DFT results

According to r2SCAN meta-GGA, SrZn2Al2Ge2 (P-3m1, trigonal) has a unit-cell volume (Z = 1) of 154.7 Å³.
At the DFT (PBE) level, face-centered cubic antimony shows a unit-cell volume of 112.2 Å³ and a number of atoms in the cell of 4.
At the DFT (PBE) level, InGaAl2Sb4 (I-42m, tetragonal) shows a unit-cell volume of 501.7 Å³ and a number of formula units Z of 2.
According to HSEsol, 2MC-Sb5O7I has a unit-cell volume (Z = 4) of 982.8 Å³.
At the rVV10 level, Hf2Co (I4/mcm) shows a unit-cell volume (Z = 4) of 218.9 Å³.
At the DFT (PBEsol) level, Zn5S4Se (Cm, monoclinic) shows a unit-cell volume of 396.1 Å³, a number of formula units Z of 2 and a volume per atom of 19.80 Å³.
At the DFT-LDA level, MgIn (Pm-3m, cubic) shows a unit-cell volume (2 atoms) of 43.59 Å³.
According to r2SCAN meta-GGA, LaRhSn2 (Cmcm, orthorhombic) has a unit-cell volume of 380.2 Å³, a number of atoms in the cell of 16 and a volume per atom of 23.76 Å³.